Calculations on La2Au4ZnGe3 in P-4m2 with r2SCAN yield a rigidity modulus of 37.9 GPa, an elastic modulus (E) of 101 GPa, a Poisson ratio (ν) of 0.33, a D_calc of 10.8 g/cm3, a B of 101 GPa and a universal anisotropy of 0.49.

With HSE06+D3(BJ), we obtain for orthorhombic BiHf₄Ni₄Sb₃ in Fmm2, orthorhombic a formation enthalpy of -0.45 eV per atom.